Computed values

At the r²SCAN level, Sr<sub>2</sub>PtAl<sub>3</sub> in P6<sub>3</sub>/mmc shows a volume-normalized absorption cross section of a small nanosphere in water (400–700 nm) of 15 μm²/μm³ and a volume-normalized absorption cross section of a small nanosphere in water (700–1350 nm) of 6.2 μm²/μm³.
At the r²SCAN level, WNi<sub>12</sub>Sn<sub>3</sub> in P4/mmm shows a volume-normalized absorption cross section of a small nanosphere in water (400–700 nm) of 15 μm²/μm³ and a volume-normalized absorption cross section of a small nanosphere in water (700–1350 nm) of 3.1 μm²/μm³.